{"formula": "M-type GdTaO4", "xc": "r2SCAN meta-GGA", "gravimetric heat capacity (T = 300 K) [J/g·K]": 0.290}